Calculated properties

WMoIrCu (space group Pmm2) was studied in DFT-PBEsol, where its unit cell volume (Z = 1) equals 56.50 Å³.
Pt1 Rh3 (space group Pm3̄m, no. 221) was studied in DFT-PBEsol, where its unit cell volume (Z = 1) equals 55.47 Å³.
Within DFT (r2SCAN), Nb2 O9 Pb3 Zr1 (space group P4/mmm, no. 123) is found to have a unit cell volume (15 atoms) of 205.8 Å³.
Within DFT (r2SCAN), Au1 Ba3 (space group P6₃22, no. 182) is found to have a unit cell volume (8 atoms) of 428.1 Å³.
Within r2SCAN+U, Li2Mn2(PO4)3 (space group P21/c) is found to have a unit cell volume (Z = 4) of 838.3 Å³.
Br1 H1 Te1 Zr1 (space group R3m, no. 160) was studied in vdW-DF3-opt1, where its unit cell volume (hexagonal axes) equals 248.7 Å³ and its number of formula units Z equals 3.
Within hybrid DFT (HSE06), Cd1 In1 Ti10 (space group C2/m, no. 12) is found to have a unit cell volume (Z = 2) of 424.9 Å³.
Ca1 S2 Sn1 (space group P2₁/c, no. 14) was studied in r2SCAN+rVV10, where its unit cell volume equals 385.8 Å³ and its number of atoms in the cell equals 16.